formula, symmetry, case, method, result
ZnO(10-10) [P6_3mc]/As2Te3(100) [C2/m] interface, -, -, r2SCAN+rVV10, W_sep 0.40 J m-2; shortest nearest-neighbor distance across the interface 2.65 Å; interface dipole Δ 0.77 eV
La2Zr2O7, "C2/m, no. 12", "O-site N (N_O), site 4i at 0.44 0 0.72", r2SCAN with HSE06 band edges, (+2/+1) CTL above the VBM 1.50 eV; (+2/+1) CTL below the CBM 4.14 eV; (+1/0) CTL above the VBM 1.61 eV; (+1/0) CTL below the CBM 4.03 eV; (0/-1) CTL above the VBM 2.06 eV; (0/-1) CTL below the CBM 3.58 eV
SrGaAlS4, P4/nbm, F on S's site, r2SCAN with HSE06 band edges, number of unpaired electrons (q = +1) 0.00; number of unpaired electrons (q = 0) 1; number of unpaired electrons (q = -1) 0.00
Zr5Ge3Te, "Cmcm, no. 63", -, r2SCAN, ΔH_f -0.87 eV per atom